DFT results

Task: estimate the r²SCAN+D4 result for BiSc2Te3 (P-3m1).
Answer: cell volume (12 atoms) 377.4 Å³